Ti$_{2}$O$_{3}$F (Pnnm, no. 58) / r2SCAN+U / m$_{e}$* along a: 1.2 m0 / electron m* (∥ b): 1.5 m0 / electron effective mass along c: 1.7 m0
W2Te3Se (P-6m2) / r2SCAN+rVV10 / electron mass m* in the basal (ab) plane: 0.31 m0